Calculated properties

HSE06 hybrid DFT predicts that wadeite-type potassium tetrasilicate has a computed band gap of 6.7 eV.
r2SCAN meta-GGA gives Na2Cu2TeO6 (C2/m) a ΔH_f of -1.3 eV/atom.
r2SCAN+rVV10 gives TlPbBr3 (R-3) a cell volume per atom of 38 Å³/atom.
r2SCAN+rVV10 predicts that NaSbSe2 (C2/c) has a ΔH_f of -0.8 eV/atom.